HSE gives Cu2CoGeSe4 (I-42m) a calculated electronic band gap of 1.23 eV.

r2SCAN with HSE06 band edges predicts that Ba_K in cubic KY3F10 has a N_unpaired (q = +1) of 0.00, a N_unpaired (q = 0) of 1 and a N_unpaired (q = -1) of 0.00.

GGA-PBEsol predicts that ordered InSe0.5S0.5 (Pmn21, #31) (2:2 superlattice) (remark: doubtful: it relaxed to a cell whose proportions differ from the given one's by over 8%) has a threshold energy for strong absorption (10 per micrometer) of 1.595 eV, a reflectance (589 nm) of 42.05 %, an index of refraction n for 589 nm light of 4.380, an extinction coefficient at 589 nm of 1.136, an index of refraction n for 193 nm light of 1.520 and an extinction coefficient at 193 nm of 2.262.

r²SCAN gives Sn15Os3O14 (Cm, #8) an electron effective mass of 1.10 m₀.